At the r2SCAN meta-GGA level, Sc9Zr4Re23 (P31m, No. 157) shows an elastic shear modulus of 73 GPa and a Young's modulus of 198 GPa. According to r2SCAN with HSE06 band edges, oxygen substituting for phosphorus (OP) in boron subphosphide (R-3m, No. 166) has a charge-state transition level (0/+1) referenced to the VBM of 0.46 eV, a charge-state transition level (0/+1) under the CBM of 2.76 eV, a charge-state transition level (−1/0) referenced to the VBM of 2.24 eV and a charge-state transition level (−1/0) under the CBM of 0.98 eV. At the r2SCAN+rVV10 shifted to the HSE06 gap level, barium hexathiohypodiphosphate (P2_1/c, No. 14) shows a n∞ of 2.22, a high-frequency relative permittivity of 4.92, a n(589 nm) of 2.30, an optical birefringence (λ → ∞) of 0.107, a double refraction for 589 nm light of 0.117 and a constringence of 21. At the r2SCAN meta-GGA level, Ca3Pd2 (R-3, No. 148) shows a bare plasma frequency ωpl of 2.62 eV, an rms Fermi velocity ⟨v_F²⟩^(1/2) of 4.27 ×10⁵ m/s, a ρ0λ product of 32.9 ×10⁻¹⁶ Ω m², a smallest intraband plasma frequency of 2.40 eV, a largest intraband plasma frequency of 3.03 eV and a product of resistivity and electron mean free path along the most favourable axis of 27.1 ×10⁻¹⁶ Ω m². According to r2SCAN meta-GGA, SrRh6Sn3Si (P-6m2, No. 187) has an absorption cross section per unit volume of a small sphere in water from 400 to 700 nm of 16 μm²/μm³ and an absorption cross section per unit volume of a small sphere in water from 700 to 1350 nm of 5.0 μm²/μm³. According to r2SCAN meta-GGA, Y4Co3In16 (P4/mmm, No. 123) has a density of states at the Fermi level of 0.24 per eV per atom. At the HSE06+SOC level, CB electrons in NaGaCr2O8 (C2/m, No. 12) shows a Seebeck coefficient (1e+18 cm⁻³ doping, 900 K) of -796 μV/K, a Seebeck coefficient (1e+19 cm⁻³ doping, 900 K) of -598 μV/K, a Seebeck coefficient (1e+20 cm⁻³ doping, 900 K) of -400 μV/K and a Seebeck coefficient (1e+21 cm⁻³ doping, 900 K) of -203 μV/K. According to HSE06 hybrid DFT, Ba4Ga2Te2S5 (P4/mbm) has a calculated minimum direct band gap of 2.94 eV, a calculated Eg (with SOC) of 2.74 eV and a calculated minimum direct band gap with spin-orbit coupling of 2.74 eV. At the r2SCAN+D3(BJ)-ATM level, Ba3OS2 (P-3m1) (P3m1 order with 17% unlike pairs) shows a calculated band-gap energy of 2.4 eV. At the r2SCAN+SOC level, positive charge carriers (holes) in ordered Ga1.75Al0.25O3 (P-1, No. 2) shows a Seebeck coefficient (1e+18 cm⁻³ doping, 600 K) of 800 μV/K, a Seebeck coefficient (1e+19 cm⁻³ doping, 600 K) of 602 μV/K, a Seebeck coefficient (1e+20 cm⁻³ doping, 600 K) of 404 μV/K and a Seebeck coefficient (1e+21 cm⁻³ doping, 600 K) of 209 μV/K. At the r2SCAN meta-GGA level, Hf3NiRh2Al3 (P-62m, No. 189) shows a bare plasma frequency ωpl of 3.28 eV, an rms Fermi velocity ⟨v_F²⟩^(1/2) of 3.32 ×10⁵ m/s, a ρ0λ product of 18.5 ×10⁻¹⁶ Ω m², a smallest intraband plasma frequency of 1.90 eV, a largest intraband plasma frequency of 5.00 eV and a product of resistivity and electron mean free path along the most favourable axis of 8.67 ×10⁻¹⁶ Ω m². According to r2SCAN+rVV10, CoNi3Al3 (100) (Imm2, No. 44) (5.3 Å slab) has a work function φ of 4.4 eV. At the r2SCAN meta-GGA level, SrZnGe3 (I4mm) shows a stiffness coefficient c11 of 84.3 GPa, a stiffness coefficient c12 of 69.4 GPa, a stiffness coefficient c13 of 33.0 GPa, a stiffness coefficient c33 of 113 GPa, a stiffness coefficient c44 of 37.7 GPa and a stiffness coefficient c66 of 14.1 GPa. At the r2SCAN meta-GGA level, Y3Cu5 (Cmcm, No. 63) shows an average Bader charge of Y of 1.59 e and an average Bader charge of Cu of -0.95 e. According to r2SCAN+U, Cu2AlCrO4 (P-3m1, No. 164) (evaluated at temperature T = 300 K) has a lattice component of thermal conductivity (κl) of 54 W/mK, an isotopically pure κph of 55 W/mK, a phonon thermal conductivity for a grain size of 100 nm of 25 W/mK, a lattice thermal diffusivity (D_lat) of 19 mm²/s, an isochoric heat capacity Cv of 2.90 MJ/(m³ K) and a heat-capacity-weighted anharmonic phonon linewidth as a percentage of frequency of 1.2. At the HSE06+SOC level, electrons in Sc2SnTe4 (C2/m) shows a Seebeck coefficient (1e+18 cm⁻³ doping, 300 K) of -450 μV/K, a Seebeck coefficient (1e+19 cm⁻³ doping, 300 K) of -261 μV/K, a Seebeck coefficient (1e+20 cm⁻³ doping, 300 K) of -119 μV/K and a Seebeck coefficient (1e+21 cm⁻³ doping, 300 K) of -32 μV/K. According to r2SCAN meta-GGA, Ta4PtC2 (Cmcm, No. 63) has an absorption cross section per unit volume of a small sphere in water from 400 to 700 nm of 15 μm²/μm³ and an absorption cross section per unit volume of a small sphere in water from 700 to 1350 nm of 4.1 μm²/μm³. According to r2SCAN, quasi-harmonic to first order, MgZnAlO2(BO3) (Pbam, No. 55) has an average linear CTE at 300 K (r2SCAN) of 8.0 ppm/°C, a linear thermal expansivity α averaged from 300 K to 1000 K using the r2SCAN meta-GGA of 9.8 ppm/°C, an average Grüneisen parameter at 300 K (r2SCAN) of 1.42 and an isochoric temperature derivative of pressure at 300 K from r2SCAN of 4.27 MPa/K. According to HSE06 fit to orders, grattarolaite (Fe3O3(PO4)) (R3m, No. 160) (transition: Néel) has a T_N^MF (HSE06, energy mapping) of 482 K, a Curie-Weiss temperature from HSE06 energy mapping of -812 K, a width of the magnon spectrum from mapping HSE06 energies of magnetic orders onto a spin model of 62 meV and a spin-wave speed c from a spin model fitted to HSE06 energies of magnetic orderings of 21.5 km/s. At the r2SCAN+U level, BaZnCoF7 (P2_1/c, No. 14) shows a density of 5.04 g/cc and a formation energy with respect to competing phases of 2 meV per atom. At the r2SCAN+rVV10 level, non-crystalline Hf–Al–O–N (24.7 at.% Hf, 12.2 at.% Al, 54.3 at.% O and 8.8 at.% N) (remark: a learned potential made the glass) shows a density of 7.95 g/cc. At the LDA (VWN) level, Sc3RuRh2Ga3 (P-62m, No. 189) shows a density of states N(E) averaged over approximately EF ± 0.2 eV of 0.773 states/eV per atom. According to DFT (PBEsol), PdAuAgSn2 (P3m1, No. 156) (remark: without LO-TO splitting) has a highest Γ-point phonon frequency of 177 cm-1. According to r2SCAN meta-GGA, SrRhAgAs (P4/nmm, No. 129) has a Bader volume averaged over Sr sites of 19.9 Å³, a Bader volume averaged over Rh sites of 17.6 Å³, a Bader volume averaged over Ag sites of 28.1 Å³ and a Bader volume averaged over As sites of 24.1 Å³.